Calculated properties

Formula  Space group  Theory  Result
C9H12BNO4  P2_1, no. 4  r²SCAN+rVV10  occupation n_2p per C atom 2.8; DOS-weighted average of E − E_VBM over occupied C 2p states -4.31 eV; occupation n_1s per H atom 0.6; DOS-weighted average of E − E_VBM over occupied H 1s states -5.76 eV; occupation n_2p per B atom 1.3; DOS-weighted average of E − E_VBM over occupied B 2p states -4.77 eV
ZnAu2IrSc4  R-3m, no. 166  r²SCAN  occupation n_3d per Sc atom 1.9; occupied Sc 3d band centre relative to E_F -2.37 eV; occupation n_5d per Ir atom 8.2; occupied Ir 5d band centre relative to E_F -2.77 eV; occupation n_5d per Au atom 9.6; occupied Au 5d band centre relative to E_F -5.32 eV
BaTeSe3  Pnma, no. 62  r²SCAN+rVV10  occupation n_5p per Ba atom 6.0; DOS-weighted average of E − E_VBM over occupied Ba 5p states -12.58 eV; occupation n_5s per Te atom 1.8; DOS-weighted average of E − E_VBM over occupied Te 5s states -11.59 eV; occupation n_5p per Te atom 3.3; occupation n_4p per Se atom 4.8
MoWV3  C2/m, no. 12  r²SCAN  occupation n_3d per V atom 3.9; occupied V 3d band centre relative to E_F -1.49 eV; occupation n_5d per W atom 5.1; occupied W 5d band centre relative to E_F -2.18 eV; occupation n_4d per Mo atom 5.4; occupied Mo 4d band centre relative to E_F -2.19 eV
PdAu2F8  P21/c  r²SCAN  occupation n_4d per Pd atom 8.2; DOS-weighted average of E − E_VBM over occupied Pd 4d states -1.54 eV; occupation n_5d per Au atom 8.7; DOS-weighted average of E − E_VBM over occupied Au 5d states -3.15 eV; occupation n_2p per F atom 5.6; DOS-weighted average of E − E_VBM over occupied F 2p states -3.61 eV
RuAcNaH6  P3m1, no. 156  r²SCAN  occupation n_6d per Ac atom 1.8; DOS-weighted average of E − E_VBM over occupied Ac 6d states -3.17 eV; occupation n_5f per Ac atom 0.5; DOS-weighted average of E − E_VBM over occupied Ac 5f states -2.55 eV; occupation n_4d per Ru atom 7.4; DOS-weighted average of E − E_VBM over occupied Ru 4d states -1.41 eV
ZnCuCo2Sc4  R-3m, no. 166  r²SCAN  occupation n_3d per Zn atom 9.9; occupied Zn 3d band centre relative to E_F -7.27 eV
Hg2PbCs3F9  P-3m1, no. 164  r²SCAN  occupation n_5d per Hg atom 9.9; DOS-weighted average of E − E_VBM over occupied Hg 5d states -4.92 eV; occupation n_2p per F atom 5.7; DOS-weighted average of E − E_VBM over occupied F 2p states -3.27 eV